{"formula": "tetragonal SrZnSbF", "sg": "P4/nmm, #129", "xc": "r²SCAN+rVV10", "unit cell volume (Z = 2) [Å³]": 171.5}
{"formula": "Cu2GaAlOSe3", "sg": "P1", "xc": "r²SCANh", "volume of the unit cell [Å³]": 148.8, "number of atoms in the cell": 8}
{"formula": "rhombohedral indium trifluoride (InF₃)", "sg": "R3̄c, #167", "xc": "DFT-HSE06", "cell volume (hexagonal axes, Z = 6) [Å³]": 395.3}
{"formula": "tetragonal Fe₂Co₂Ni", "sg": "I4mm, #107", "xc": "EAM (force field)", "volume of the unit cell (Z = 2) [Å³]": 112.8}
{"formula": "monoclinic MoW₄Ge₃Si₇", "sg": "Cm, #8", "xc": "PET-OMat-S (machine-learned potential)", "unit cell volume (30 atoms) [Å³]": 424.7}
{"formula": "villiaumite (sodium fluoride)", "xc": "DFT-r2SCAN", "unit cell volume [Å³]": 96.96, "number of formula units Z": 4}
{"formula": "monoclinic ScPtAlSi", "sg": "C2/m, #12", "xc": "DFT-r2SCAN", "unit cell volume [Å³]": 261.6, "number of formula units Z": 4}
{"formula": "cubic AgCs₂AlF₆", "sg": "Fm3̄m, #225", "xc": "DFT-PBEsol", "unit cell volume (Z = 4) [Å³]": 646.1, "volume per atom [Å³]": 16.15}